DFT results

compound	symmetry	system	theory	result
CaPt3Ge	P4/nmm	start: r²SCAN	G₀W₀@r2SCAN	G0W0 quasiparticle lifetime of electrons 2 eV above the Fermi level 10.8 fs; electron inelastic mean free path λ at 2 eV in the G0W0 approximation 5.0 nm; G0W0 quasiparticle lifetime of holes 2 eV below the Fermi level 7.9 fs; hole λ_inel (2 eV, G₀W₀) 1.5 nm; electron inelastic mean free path λ at 5 eV in the G0W0 approximation 1.2 nm
C40 NbSi2	-	-	G₀W₀@r2SCAN	G0W0 quasiparticle lifetime of electrons 2 eV above the Fermi level 14.5 fs; electron inelastic mean free path λ at 2 eV in the G0W0 approximation 4.1 nm; electron inelastic mean free path λ at 5 eV in the G0W0 approximation 1.1 nm; G0W0 quasiparticle lifetime of holes 2 eV below the Fermi level 12.1 fs; hole λ_inel (2 eV, G₀W₀) 2.81 nm